Simulation summary

Within r²SCAN, against HSE06's band edges, interstitial Na in ZrF4 in P21/c is found to have a donor transition level below the conduction band minimum of 1.44 eV and a deepest defect level measured from the nearest band edge of 1.44 eV. Within r²SCAN, against HSE06's band edges, a N interstitial in zinc hafnium oxide Zn2HfO4 in #12 is found to have a donor transition level below the conduction band minimum of 2.53 eV, an acceptor CTL w.r.t. VBM of 2.66 eV and a deepest defect level measured from the nearest band edge of 2.02 eV. Within r²SCAN+rVV10, against HSE06's band edges, a Fe interstitial in WSe2 (tungsten(IV) selenide) in #194 (remark: relaxed again to a volume 9% larger than its try's) is found to have a donor transition level below the conduction band minimum of 0.50 eV, an acceptor CTL w.r.t. VBM of 1.37 eV and a deepest defect level measured from the nearest band edge of 0.50 eV. Within r²SCAN+rVV10, against HSE06's band edges, a Li interstitial in PrTeI in #59 (remark: 4f levels left out) is found to have a donor transition level below the conduction band minimum of 0.06 eV and a deepest defect level measured from the nearest band edge of 0.06 eV. A Li interstitial in Al4GeO8 in #12 was studied in r²SCAN, against HSE06's band edges, where its donor transition level below the conduction band minimum equals 1.03 eV and its deepest defect level measured from the nearest band edge equals 1.03 eV. Within r²SCAN+rVV10, against HSE06's band edges, a Zn interstitial in magnesium mercury telluride Mg2HgTe3 in #9 is found to have a donor transition level below the conduction band minimum of 0.54 eV and a deepest defect level measured from the nearest band edge of 0.60 eV. Within r²SCAN, against HSE06's band edges, Re substituting for Cu in Cu2GeTeS2 in #44 is found to have a donor transition level below the conduction band minimum of 0.67 eV, an acceptor CTL w.r.t. VBM of 0.82 eV and a deepest defect level measured from the nearest band edge of 0.34 eV. Within r²SCAN, against HSE06's band edges, interstitial H in wurtzite BeTe in P63mc is found to have a donor transition level below the conduction band minimum of 2.21 eV, an acceptor CTL w.r.t. VBM of 0.70 eV, a deepest defect level measured from the nearest band edge of 0.70 eV and a formation energy of H_i⁺ at the VBM of 1.67 eV. Within r²SCAN, against HSE06's band edges, a H interstitial in AgBC4N4 (silver tetracyanoborate) in #215 is found to have a donor transition level below the conduction band minimum of 3.90 eV, a deepest defect level measured from the nearest band edge of 2.08 eV, an acceptor CTL w.r.t. VBM of 4.18 eV and a formation energy of H_i⁺ at the VBM of -0.46 eV. A K interstitial in Bi2OS2 in #129 was studied in r²SCAN+rVV10, against HSE06's band edges, where its donor transition level below the conduction band minimum equals 0.20 eV and its deepest defect level measured from the nearest band edge equals 0.20 eV. A Nb substitutional in rhombohedral C60 polymer (carbon) was studied in r²SCAN+rVV10, against HSE06's band edges, where its donor transition level below the conduction band minimum equals 0.79 eV and its deepest defect level measured from the nearest band edge equals 0.52 eV. P substituting for S in lithium zinc indium sulfide LiZn3InS5 in #1 was studied in r²SCAN+rVV10, against HSE06's band edges, where its donor transition level below the conduction band minimum equals 2.65 eV, its depth of the impurity acceptor level above the top of the valence band equals 0.58 eV and its deepest defect level measured from the nearest band edge equals 0.58 eV. Within r²SCAN, against HSE06's band edges, Ni substituting for Cu in Cu2CdGeSe3S in #8 is found to have a donor transition level below the conduction band minimum of 0.42 eV, a deepest defect level measured from the nearest band edge of 0.42 eV, a classical capture barrier of 0.54 eV and a photon energy at the acceptor emission maximum of 0.49 eV. C substituting for N in indium aluminum nitride InAl2N3 in #36 was studied in r²SCAN+rVV10, against HSE06's band edges, where its donor transition level below the conduction band minimum equals 2.69 eV, its acceptor CTL w.r.t. VBM equals 1.65 eV, its deepest defect level measured from the nearest band edge equals 1.65 eV, its photon energy at the acceptor emission maximum equals 1.34 eV and its classical capture barrier equals 0.81 eV. Within r²SCAN, against HSE06's band edges, Ga substituting for Ta in barium tantalum oxide Ba2Ta2O7 in #63 is found to have a donor transition level below the conduction band minimum of 2.75 eV, an acceptor CTL w.r.t. VBM of 2.15 eV and a deepest defect level measured from the nearest band edge of 2.15 eV. Pb substituting for Bi in sillenite-type bismuth silicon oxide was studied in r²SCAN, against HSE06's band edges, where its donor transition level below the conduction band minimum equals 2.71 eV, its deepest defect level measured from the nearest band edge equals 0.90 eV and its acceptor CTL w.r.t. VBM equals 0.90 eV.